First-principles data

At the derived from r2SCAN and from AFQMC on cohesion (with the RPA's size correction) level, cubic Ca2TiSiO6 (Fm-3m) shows a cohesive energy per volume by AFQMC of 0.614 eV/Å³.